Computed values

Rb4P2S6·6H2O [P21/c], (010) surface, ending in 2 H (out of SH2) over O (out of RbO), Rb (out of RbO), S (out of SH2), Rb, H, HO, S, O, S, H, H, 2 P, H, H, S, O, S, HO, H, Rb, SH2, RbO, RbO, SH2 and Rb, from the bulk band edges by HSE06 hybrid DFT => surface electron affinity χ 1.24 eV